When LaYCuZn [F-43m] (on the lattice of LaYAgZn) is calculated with mBEEF, the density of states within about 0.2 eV of the Fermi level is 0.757 states/eV per atom and the mean Fermi velocity is 4.083 10⁵ m/s.
When a (110) film of InSb (about 8 Å thick, with N for the outermost Sb) is calculated with GGA-PBEsol, the density of states within about 0.2 eV of the Fermi level is 0.857 states/eV per atom.
We ran GGA-PBEsol on diniobium carbide (Nb2C) [#164] (+0.75% biaxial strain in the (10-10) plane) and found that its density of states within about 0.2 eV of the Fermi level is 0.425 states/eV per atom, its mean Fermi velocity is 3.628 10⁵ m/s, its energy relative to the unstrained cell is 0.612 meV/atom and its mean in-plane stress, positive in tension is 1.978 GPa.
We ran r2SCAN+rVV10 on Ti2Nb2CN3 [P4mm] and found that its density of states within about 0.2 eV of the Fermi level is 0.401 states/eV per atom.
We ran GGA-PBEsol on CoV3 [#223] (-1% uniaxial strain along [001]) and found that its density of states within about 0.2 eV of the Fermi level is 0.771 states/eV per atom, its energy relative to the unstrained cell is 1.517 meV/atom and its uniaxial stress, positive in tension is -4.021 GPa.
We ran r²SCAN on Co3S4Ta [#215] (remark: not the ground state) and found that its density of states within about 0.2 eV of the Fermi level is 0.368 states/eV per atom, its spin polarisation near the Fermi level is -100 % and its largest spin moment on one atom is 1.994 μB.
We ran BEEF-vdW on RuTi3 [#225] and found that its density of states within about 0.2 eV of the Fermi level is 1.299 states/eV per atom, its mean Fermi velocity is 3.004 10⁵ m/s, its spin polarisation near the Fermi level is -15.13 % and its largest spin moment on one atom is 1.037 μB.
When GaIn2STe2 [#99] (at 3 GPa) is calculated with r2SCAN+D3(BJ), the density of states within about 0.2 eV of the Fermi level is 0.364 states/eV per atom.
When Co3Ni [#129] is calculated with GGA-PBEsol, the density of states within about 0.2 eV of the Fermi level is 1.106 states/eV per atom, the spin polarisation near the Fermi level is -72.37 %, the largest spin moment on one atom is 1.642 μB and the orbital moment of the most magnetic element is 0.068 μB.
We ran GGA-PBEsol on Ir2GeSi [P4/nmm] and found that its density of states within about 0.2 eV of the Fermi level is 0.720 states/eV per atom.
When Ag2MgSr [#166] is calculated with HISS, the density of states within about 0.2 eV of the Fermi level is 0.415 states/eV per atom and the mean Fermi velocity is 8.780 10⁵ m/s.
When B4Fe2Mo [#71] (+1% biaxial strain in the (001) plane) is calculated with GGA-PBEsol, the density of states within about 0.2 eV of the Fermi level is 0.539 states/eV per atom, the spin polarisation near the Fermi level is -61.83 %, the largest spin moment on one atom is 0.714 μB, the energy relative to the unstrained cell is 3.109 meV/atom and the mean in-plane stress, positive in tension is 6.144 GPa.
We ran HSE on ordered In0.5Ga0.5Sb0.5P0.5 [#129] (remark: doubtful) and found that its density of states within about 0.2 eV of the Fermi level is 0.358 states/eV per atom.
We ran r²SCAN on TiNbPd4 [Pmmm] and found that its density of states within about 0.2 eV of the Fermi level is 0.680 states/eV per atom, its Drude plasma energy (mean over directions) is 4.768 eV and its resistivity times mean free path, ρλ (mean over directions) is 10.20 10⁻¹⁶ Ω m².
When SnTaV2 [#63] (-0.75% biaxial strain in the (001) plane) is calculated with BLYP, the density of states within about 0.2 eV of the Fermi level is 0.898 states/eV per atom.
When tantalum diselenide (TaSe2) [#166] (+1.12% shear strain between [1-100] and [11-20]) is calculated with optB88-vdW, the density of states within about 0.2 eV of the Fermi level is 0.569 states/eV per atom and the mean Fermi velocity is 4.725 10⁵ m/s.
We ran GGA-PBEsol on In2LuMgPd4 [#166] (-0.75% uniaxial strain along [0001]) and found that its density of states within about 0.2 eV of the Fermi level is 0.366 states/eV per atom, its energy relative to the unstrained cell is 0.460 meV/atom and its uniaxial stress, positive in tension is -1.348 GPa.
We ran r2SCAN+D3(BJ)+SOC on NbPt2 [#71] (+3% shear strain between [100] and [001]) and found that its density of states within about 0.2 eV of the Fermi level is 0.519 states/eV per atom, its mean Fermi velocity is 6.219 10⁵ m/s, its energy relative to the unstrained cell is 3.757 meV/atom and its shear stress is 2.526 GPa.
We ran HSE on GaHfIn2 [#119] and found that its density of states within about 0.2 eV of the Fermi level is 0.264 states/eV per atom, its mean Fermi velocity is 8.644 10⁵ m/s, its shear modulus (Hill average) is 50.16 GPa, its Young's modulus (Hill average) is 127.0 GPa, its elastic constant C11 is 139.8 GPa and its elastic constant C12 is 90.47 GPa.
We ran optB88-vdW on Al3AsBi3Ga [#156] and found that its density of states within about 0.2 eV of the Fermi level is 0.079 states/eV per atom.
When CoNiSi2Zr2 [#12] (+1.5% uniaxial strain along [100]) is calculated with r²SCAN, the density of states within about 0.2 eV of the Fermi level is 0.552 states/eV per atom, the energy relative to the unstrained cell is 2.949 meV/atom and the uniaxial stress, positive in tension is 4.142 GPa.
We ran OFR2 on AgAl4Cu2 [#166] (at 6 GPa) and found that its density of states within about 0.2 eV of the Fermi level is 0.270 states/eV per atom.
When BaAgCuPb2 [P4/nmm] is calculated with r2SCAN+rVV10+SOC, the density of states within about 0.2 eV of the Fermi level is 0.464 states/eV per atom.
When ordered Ta0.75Nb0.25 [#225] is calculated with SCAN+rVV10, the density of states within about 0.2 eV of the Fermi level is 1.332 states/eV per atom and the mean Fermi velocity is 5.847 10⁵ m/s.
We ran HSE on a (110) film of Sr3MgIn2 (about 9 Å thick, with Al for the outermost In) (remark: doubtful) and found that its density of states within about 0.2 eV of the Fermi level is 0.720 states/eV per atom.
When ordered LaGe0.25Si0.75 [#25] (+0.75% biaxial strain in the (001) plane) is calculated with HSE, the density of states within about 0.2 eV of the Fermi level is 0.664 states/eV per atom, the energy relative to the unstrained cell is 1.421 meV/atom and the mean in-plane stress, positive in tension is 1.206 GPa.
When Cu2ZnPbSe4 [I-42m] is calculated with AM05, the density of states within about 0.2 eV of the Fermi level is 0.307 states/eV per atom.
When Cr2W [#227] is calculated with r2SCAN+rVV10, the density of states within about 0.2 eV of the Fermi level is 1.331 states/eV per atom.
We ran LDA on TiCoNi2 [P4/mmm] and found that its density of states within about 0.2 eV of the Fermi level is 0.947 states/eV per atom, its mean Fermi velocity is 1.915 10⁵ m/s, its spin polarisation near the Fermi level is -37.01 % and its largest spin moment on one atom is 0.391 μB.
When LaMn2O6 [P-31m] is calculated with r²SCAN, the density of states within about 0.2 eV of the Fermi level is 0.454 states/eV per atom, the spin polarisation near the Fermi level is 100 %, the shear modulus (Hill average) is 49.47 GPa, the Young's modulus (Hill average) is 134.2 GPa, the elastic constant C11 is 276.0 GPa and the elastic constant C12 is 136.5 GPa.
When AlAu2 [#140] (on the lattice of Au2In) is calculated with LDA (remark: doubtful), the density of states within about 0.2 eV of the Fermi level is 0.292 states/eV per atom.
When GeInLa2 [#123] is calculated with SCAN+rVV10, the density of states within about 0.2 eV of the Fermi level is 0.679 states/eV per atom.